Simulation summary

| formula | symmetry | system | method | remark | result |
|---|---|---|---|---|---|
| NbCuK2Se4 | Fddd, No. 70 | free carriers (electrons) | r2SCAN + spin-orbit coupling | - | maximum S²σ/τ at room temperature 8.5 ×10¹⁰ W/(m K² s); maximum S²σ/τ at 600 K 15 ×10¹⁰ W/(m K² s); maximum S²σ/τ at 900 K 18 ×10¹⁰ W/(m K² s) |
| Li3NbO4 | P2/c | holes | HSE06 + spin-orbit coupling | - | maximum S²σ/τ at room temperature 17 ×10¹⁰ W/(m K² s); maximum S²σ/τ at 600 K 30 ×10¹⁰ W/(m K² s); maximum S²σ/τ at 900 K 35 ×10¹⁰ W/(m K² s) |
| AuSr2P | P21/m, No. 11 | hole carriers | r2SCAN + spin-orbit coupling | The undoped crystal's own electrons and holes change the coefficient by 10 μV/K or more up to 10¹⁹ per cm³ at 900 K, and the second set's often at heavier doping and lower temperature too. Those values hang on the gap, and on giving electrons and holes the same relaxation time. r2SCAN usually makes a gap too narrow. HSE06 gives these bands a gap of 1.18 eV | peak τ-scaled power factor σS²/τ at room temperature under the constraint abs(S) ≥ 100 μV K⁻¹ 18 ×10¹⁰ W/(m K² s) |
| CuGe2P3 | Cc | holes | r2SCAN + spin-orbit coupling | The undoped crystal's own electrons and holes change the coefficient by 10 μV/K or more up to 10¹⁸ per cm³ at 300 K, up to 10¹⁹ at 600 K and up to 10²⁰ at 900 K, and the second set's often at heavier doping and lower temperature too. Those values, of which some even have their sign reversed, hang on the gap, and on giving electrons and holes the same relaxation time. r2SCAN usually makes a gap too narrow. HSE06 gives these bands a gap of 0.64 eV | maximum S²σ/τ at room temperature 8.5 ×10¹⁰ W/(m K² s); maximum S²σ/τ at 600 K 25 ×10¹⁰ W/(m K² s); maximum S²σ/τ at 900 K 45 ×10¹⁰ W/(m K² s) |
| RuNiTi2Sb2 | I-42d, No. 122 | hole carriers | r2SCAN + spin-orbit coupling | The undoped crystal's own electrons and holes change the coefficient by 10 μV/K or more up to 10¹⁹ per cm³ at 600 K and up to 10²⁰ at 900 K, and the second set's often at heavier doping and lower temperature too. Those values, of which some even have their sign reversed, hang on the gap, and on giving electrons and holes the same relaxation time. HSE06 gives these bands a gap of 0.75 eV | peak τ-scaled power factor σS²/τ at room temperature under the constraint abs(S) ≥ 100 μV K⁻¹ 9.8 ×10¹⁰ W/(m K² s) |
| Mo2ZnO7 | P21, No. 4 | hole carriers | r2SCAN + spin-orbit coupling | - | maximum S²σ/τ at room temperature 8.2 ×10¹⁰ W/(m K² s); maximum S²σ/τ at 600 K 8.8 ×10¹⁰ W/(m K² s); maximum S²σ/τ at 900 K 7.5 ×10¹⁰ W/(m K² s) |